formula, space group, theory, result
Ba2Au3Zn6, P-62m, r²SCAN, average QTAIM atomic volume of Ba 25.6 Å³; average QTAIM atomic volume of Au 28.1 Å³; average QTAIM atomic volume of Zn 18.1 Å³
V2Rh5Pt, #38, r²SCAN, "ε1 at 633 nm 0.53; optical dielectric constant (imaginary part, 633 nm) 73"
Ce3Pt4, #148, r²SCAN, average QTAIM atomic volume of Ce 19.0 Å³; average QTAIM atomic volume of Pt 24.6 Å³
LiNbO3-type MgTiO3, #161, MVS, direction-averaged hole mass mh (harmonic mean) 1.935 m_0
K6Cu2O5, #12, r2SCAN shifted to the HSE06 gap, direct absorption onset at α = 1 μm⁻¹ 2.82 eV; computed optical absorption onset relative to Eg 0.01 eV; direct absorption onset at α = 10 μm⁻¹ 3.42 eV; α_direct at λ = 589 nm 0.00 per μm; ideal solar cell efficiency for a 0.5 μm thick absorber with direct absorption only 3.7 %
ordered Ba0.125Sr0.875FeO3, #221, r2SCAN+U, cell volume per atom 11.5 A^3/atom
Sc3Co2Ge3, Cmcm, r²SCAN, absorptive part ε2 of the interband dielectric function averaged from 800 to 2500 nm 29
V3C2, #167, r²SCAN, plasma frequency ωp 3.7 eV; ⟨v_F²⟩^(1/2) 0.27 ×10⁶ m/s; logarithmic moment ωln of the Eliashberg function 30 meV; Allen–Dynes root-mean-square phonon frequency ω2 40 meV; λ⟨ω²⟩ 1200 meV²; λ-weighted median phonon energy 27 meV
Na2LiZnBr5, #36, HSE, computed Eg 4.58 eV
Cu3TaTeS3, #160, r2SCAN shifted to the HSE06 gap, ordinary index no at 589 nm (E ⊥ c) 2.79; refractive index nc at 589 nm 2.91
Zr2HgGa, P4/mmm, TM, DOS within ~0.2 eV of EF 0.750 states/eV per atom; mean magnitude of the group velocity on the Fermi surface 3.962 10⁵ m/s
RbCrCl3, #15, r2SCAN+U+rVV10, energy above the hull (EAH) 0.0 meV/atom; calculated density 3.12 g/cm^3